Computed values

Within r2SCAN+rVV10, Mn2Ga2Se5 in P-3m1, No. 164 is found to have a vibrational free energy (50 K) of 26 meV/atom, a vibrational free energy (100 K) of 21 meV/atom, a vibrational free energy (200 K) of -1 meV/atom, a vibrational free energy (298 K) of -35 meV/atom, a vibrational free energy (600 K) of -182 meV/atom and a vibrational free energy (1000 K) of -437 meV/atom.
CrO(SeO4) in P-1, No. 2 was studied in r2SCAN, where its vibrational free energy (50 K) equals 77 meV/atom, its vibrational free energy (100 K) equals 76 meV/atom, its vibrational free energy (200 K) equals 68 meV/atom, its vibrational free energy (298 K) equals 53 meV/atom, its vibrational free energy (600 K) equals -25 meV/atom and its vibrational free energy (1000 K) equals -183 meV/atom.